Calculated properties

We ran r2SCAN+rVV10 on Si3C4 [Pbam, orthorhombic] and found that its plasma energy (minimum over polarisation directions) is 0.03 eV, its ω_p,mid/ω_p,max (principal values) is 0.51, its total solar absorptance of a smooth, flat surface is 78 %, its luminous transmittance in daylight (10 nm film) is 88 %, its −ε′/ε″ (1064 nm) is 0.00 and its reflectance at 1064 nm is 32 %. When Sr4Ca2V5MoO18 [P4/mmm, tetragonal] is calculated with r2SCAN meta-GGA, the plasma energy (minimum over polarisation directions) is 0.31 eV, the ω_p,mid/ω_p,max (principal values) is 1, the total solar absorptance of a smooth, flat surface is 62 %, the luminous transmittance in daylight (10 nm film) is 92 %, the −ε′/ε″ (633 nm) is 0.00 and the reflectance at 633 nm is 15 %. When LaFe4P12 [Im-3, cubic] (wavelength: 633, thickness: 10) is calculated with r2SCAN meta-GGA, the plasma energy (minimum over polarisation directions) is 1.60 eV, the ω_p,mid/ω_p,max (principal values) is 1, the reflectance at 633 nm is 48 %, the −ε′/ε″ (633 nm) is 0.00, the L* colour parameter is 75 and the a* is 1. When YPt2Sn [P63/mmc, hexagonal] (wavelength: 555, thickness: 200) is calculated with GGA-PBEsol, the plasma energy (minimum over polarisation directions) is 3.29 eV, the ω_p,mid/ω_p,max (principal values) is 1, the reflectance at 555 nm is 39 %, the −ε′/ε″ (555 nm) is 0.00, the L* colour parameter is 69.2 and the a* is 9. When KBaSr2Bi4O12 [P1, triclinic] is calculated with r2SCAN meta-GGA, the plasma energy (minimum over polarisation directions) is 2.01 eV, the ω_p,mid/ω_p,max (principal values) is 0.94, the total solar absorptance of a smooth, flat surface is 72 %, the luminous transmittance in daylight (10 nm film) is 84 %, the −ε′/ε″ (633 nm) is 0.00 and the reflectance at 633 nm is 8 %. When Li4Au2InSn [P-4m2, tetragonal] is calculated with r2SCAN meta-GGA, the plasma energy (minimum over polarisation directions) is 5.67 eV, the ω_p,mid/ω_p,max (principal values) is 1, the total solar absorptance of a smooth, flat surface is 24 %, the luminous transmittance in daylight (10 nm film) is 70 %, the −ε′/ε″ (633 nm) is 3.57 and the reflectance at 633 nm is 86 %. When Cu2In6O5Br5 [Immm] is calculated with r2SCAN meta-GGA, the plasma energy (minimum over polarisation directions) is 0.32 eV, the ω_p,mid/ω_p,max (principal values) is 0.88, the total solar absorptance of a smooth, flat surface is 70 %, the −ε′/ε″ (555 nm) is 0.00 and the reflectance at 555 nm is 14 %. We ran r2SCAN meta-GGA on CaLaO2 [I41/amd, tetragonal] and found that its plasma energy (minimum over polarisation directions) is 4.41 eV, its ω_p,mid/ω_p,max (principal values) is 1, its total solar absorptance of a smooth, flat surface is 35 %, its luminous transmittance in daylight (10 nm film) is 91 %, its −ε′/ε″ (633 nm) is 4.01 and its reflectance at 633 nm is 81 %.